Simulation summary

RhCu [#38] / PBEsol (remark: without LO-TO splitting) / highest Γ-point phonon frequency: 249 cm-1
Sr2Ca2Pd3 [#12] / r2SCAN / ΔEf: -0.54 eV per atom
BiFe2InO6 [R3] / r2SCAN+U / highest phonon frequency ω_max: 651 cm-1 / zone-center wavenumber νLO of the highest longitudinal mode: 651 cm-1 / first moment of the normalized phonon density of states: 313 cm-1 / Debye temperature ΘD based on the mean phonon frequency ⟨ω⟩: 600 K / largest phonon DOS gap: 18 cm-1 / zero-point vibrational energy (ZPVE): 58.1 meV atom⁻¹
cadmium diarsenide (CdAs2) [#98], -4.5% isotropic strain within the (110) plane / PBEsol / cell volume per atom: 23.2 Å³/atom
Ge4SeS3 [P-1], Se on Ge's site, site 2i at 0.24 0.86 0.37, in the growth that favours it most / r2SCAN+rVV10 with HSE06 band edges (remark: further charges may be stable) / defect formation energy with EF halfway between the VBM and CBM: 1.98 eV
CuZrSnS4 [#74] / r2SCAN / ħω_p: 2.39 eV / vF,rms: 3.92 ×10⁵ m/s / product of resistivity and mean free path: 37.3 ×10⁻¹⁶ Ω m² / lowest plasma frequency ωp: 1.80 eV / plasma frequency along the direction where it is highest: 3.04 eV / resistivity–mean free path product along the best axis: 26.7 ×10⁻¹⁶ Ω m²
Ag4PuF10 [I4/m] / r2SCAN / magnetisation μ0M: 0.11 T / spin polarization at the Fermi level: 100 %
Cr3Si(111)/AlN(0001)A interface / r2SCAN+rVV10 (remark: this method failed a lab check: work of separation) / interfacial work of separation: 4.11 J/m²
Y2NiHfO6 [#14] / r2SCAN+U / cell volume per atom: 12.0 Å³/atom
In4AlP5 [Imm2] / r2SCAN / cell volume per atom: 24.6 Å³/atom
Sr2Ca2Bi2S [#139] / r2SCAN + spin-orbit coupling (remark: The undoped crystal's own electrons and holes change the coefficient by 10 μV/K or more up to 10¹⁸ per cm³ at 900 K, and the second set's often at heavier doping and lower temperature too. Those values hang on the gap, and on giving electrons and holes the same relaxation time. r2SCAN usually makes a gap too narrow) / Seebeck coefficient Sa of the undoped material at 300 K: -514 uV/K / Seebeck coefficient Sa of the undoped material at 600 K: -225 uV/K / Seebeck coefficient Sa of the undoped material at 900 K: -120 uV/K / undoped c-axis Seebeck coefficient at 300 K: 926 uV/K / undoped c-axis Seebeck coefficient at 600 K: 469 uV/K / undoped c-axis Seebeck coefficient at 900 K: 344 uV/K
YFe4Al [#216] / r2SCAN / ħω_p: 3.47 eV / vF,rms: 2.41 ×10⁵ m/s / product of resistivity and mean free path: 12.6 ×10⁻¹⁶ Ω m² / degree of transport spin polarisation: 42 %
BaCoN [#62] / r2SCAN / Néel point: 182 K / MFA critical temperature Tc: 919 K / Weiss temperature θW: -567 K / spin-wave velocity along the slowest direction: 23 km/s
La2Ni4Sn3Sb [#115] / r2SCAN / L* (CIELAB colour): 73 / a* value: 2 / b* (CIELAB color): 8 / C*ab: 8
Ba2MgAu6Si [#166], In incorporated on the Au sublattice (In_Au), substituted fraction x = 1/18 / PBEsol / substitution energy: 0.55 eV
MgScGe2 [#123] / MACE-MPA-0 (machine-learned potential) / bulk modulus B0: 71 GPa